DFT results

triclinic Ba<sub>2</sub>Se<sub>3</sub>S (P1) by DFT-r2SCAN => powder d<sub>eff</sub> 2.95 pm/V, maximum SHG coefficient d for parallel pump and harmonic polarizations 6.30 pm/V, Miller's ratio 0.022 pm/V
trigonal Sr<sub>6</sub>RhPt intermetallic (P-31c) by DFT-r2SCAN => resistivity–mean free path product along the worst axis 48.1 ×10⁻¹⁶ Ω m²
monoclinic FeRbSeS (C2/m) by r2SCAN+rVV10 shifted to the HSE06 gap => calculated blueshift of the absorption onset from the bandgap 0.12 eV, direct optical absorption onset E<sub>onset</sub> at 10 μm⁻¹ 2.48 eV, optical absorption coefficient for vertical transitions at a wavelength of 589 nm 0.00 per μm, theoretical maximum power conversion efficiency of a 0.5 μm thick solar cell from direct absorption 15.8 %
triclinic AgCaP<sub>3</sub>O<sub>9</sub> (P-1) by DFT-r2SCAN => Pugh's ductility index (B/G) 2.46, longitudinal wave velocity 5.34 km/s, speed of sound (transverse waves) 2.74 km/s, mean sound speed 3.07 km/s, Debye temperature (Θ<sub>D</sub>) 392 K, minimum lattice thermal conductivity 1.1 W/m-K
monoclinic cesium rubidium gold iodide (Cs<sub>5</sub>RbAu<sub>4</sub>I<sub>2</sub>) (C2/m) by DFT-r2SCAN => average electron effective mass 0.51 m₀
tetragonal IrCoAl<sub>2</sub> intermetallic (P4/mmm), +1% biaxial strain in the (001) plane by DFT-HSE06 => D(E) averaged from about 0.2 eV below to about 0.2 eV above E<sub>F</sub> 0.186 states/eV per atom, near-E<sub>F</sub> spin polarization 7.69 %, maximum spin magnetic moment on a single atom 0.967 μB
monoclinic radium copper plutonium sulfide (Ra<sub>2</sub>Cu<sub>2</sub>PuS<sub>5</sub>) (C2/m) by r2SCAN+rVV10 => calculated E<sub>g</sub> 0.12 eV
monoclinic sodium calcium iridium chloride (Na<sub>2</sub>CaIrCl<sub>8</sub>) (P2/m) by DFT-HSE06 => maximum absolute site-projected moment within Ir spheres 0.57 μB